Calculated properties

tetragonal Fe2HfSi2 (#139); r2SCAN; interband ε2 (0.5 eV) 60; interband ε2 (0.75 eV) 48; interband ε2 (1 eV) 37; interband ε2 (1.25 eV) 31; interband ε2 (1.5 eV) 23; interband ε2 (2 eV) 25
hexagonal Bi3CuZr5 (#193); r2SCAN; interband ε2 (0.5 eV) 65; interband ε2 (0.75 eV) 39; interband ε2 (1 eV) 31; interband ε2 (1.25 eV) 24; interband ε2 (1.5 eV) 22; interband ε2 (2 eV) 19
cubic Co8N (#225); r2SCAN; interband ε2 (0.5 eV) 119; interband ε2 (0.75 eV) 81; interband ε2 (1 eV) 54; interband ε2 (1.25 eV) 33; interband ε2 (1.5 eV) 27; interband ε2 (2 eV) 24
orthorhombic Ba2GaPd2 (#71); r2SCAN; interband ε2 (3 eV) 8.3; interband ε2 (5 eV) 4.7
cubic MoNi4Rh (#216); r2SCAN; interband ε2 (0.5 eV) 121; interband ε2 (0.75 eV) 100; interband ε2 (1 eV) 85; interband ε2 (1.25 eV) 81; interband ε2 (1.5 eV) 61; interband ε2 (2 eV) 41
cubic GeLa6Mg23 (#225); r2SCAN; interband ε2 (3 eV) 9.3; interband ε2 (5 eV) 2.8
tetragonal InPd4Sc5 (#123); r2SCAN; interband ε2 (0.5 eV) 33; interband ε2 (0.75 eV) 20; interband ε2 (1 eV) 19; interband ε2 (1.25 eV) 15; interband ε2 (1.5 eV) 11; interband ε2 (2 eV) 8.8
tetragonal Au9CuMg2 (#123); r2SCAN; interband ε2 (3 eV) 10; interband ε2 (5 eV) 4.5
TiNbWIr (F-43m); r2SCAN; interband ε2 (0.5 eV) 31; interband ε2 (0.75 eV) 57; interband ε2 (1 eV) 42; interband ε2 (1.25 eV) 42; interband ε2 (1.5 eV) 55; interband ε2 (2 eV) 42
hexagonal Rh2Sr (#194); r2SCAN; interband ε2 (0.5 eV) 65; interband ε2 (0.75 eV) 73; interband ε2 (1 eV) 35; interband ε2 (1.25 eV) 28; interband ε2 (1.5 eV) 30; interband ε2 (2 eV) 18
Li8HgAl2 (R-3m); r2SCAN; interband ε2 (0.5 eV) 75; interband ε2 (0.75 eV) 41; interband ε2 (1 eV) 22; interband ε2 (1.25 eV) 16; interband ε2 (1.5 eV) 8.0; interband ε2 (2 eV) 3.0
BaRh2Zn (R3m); r2SCAN; interband ε2 (3 eV) 14; interband ε2 (5 eV) 3.3